Calculated properties

Zr4AlC3 (P63/mmc); revTPSS; unit cell volume: 241.9 Å³; number of atoms in the cell: 16
Al4 As2 In1 P3 (No. 44); GFN1-xTB (tight binding); unit cell volume: 445.8 Å³; number of formula units Z: 2
Cl18 Rh2 Ti3 (No. 98); r²SCAN+U; unit cell volume (Z = 4): 2362 Å³
CoVO3 (P-1); r²SCAN+U; unit cell volume (Z = 2): 100.6 Å³; volume per atom: 10.06 Å³
Cd6 Hg2 Se5 Te3 (No. 156); Stillinger-Weber (force field); unit cell volume: 479.8 Å³; number of formula units Z: 1
orthorhombic aluminum tungstate; optB88-vdW; unit cell volume (Z = 4): 1058 Å³
CrFeGe (P-62m); PET-OMat-S (machine-learned potential) (remark: doubtful: it relaxed to a cell whose proportions differ from the given one's by over 8%); unit cell volume: 118.2 Å³; number of formula units Z: 3; volume per atom: 13.13 Å³
S3 Sc8 Se3 (No. 12); MACE-MPA-0 (machine-learned potential); unit cell volume: 580.1 Å³; number of atoms in the cell: 28; volume per atom: 20.72 Å³
FeSi-type PdGa; MS2; unit cell volume: 116.2 Å³; number of atoms in the cell: 8; volume per atom: 14.53 Å³
Hg2 Se1 Te6 Zn5 (No. 44); Stillinger-Weber (force field); unit cell volume: 809.6 Å³; number of atoms in the cell: 28
Ag2 Mg4 Ni1 (No. 166); DFT-r2SCAN; unit cell volume (hexagonal axes): 389.1 Å³; number of formula units Z: 3
La7 Nb24 O72 Pt1 (No. 1); DFT-r2SCAN; unit cell volume: 1462 Å³; number of formula units Z: 1